{"compound": "monoclinic Rh₈Ir₂Pt", "space_group": "C2/m, monoclinic", "method": "r2SCAN meta-GGA", "color coordinate L*": 92, "redness (a*)": -1, "CIE 1976 b* coordinate": 3, "C*_ab": 3}
{"compound": "orthorhombic Ta₅Nb₆Pd", "space_group": "Immm, orthorhombic", "method": "r2SCAN meta-GGA", "color coordinate L*": 83, "redness (a*)": -1, "CIE 1976 b* coordinate": 7, "C*_ab": 7}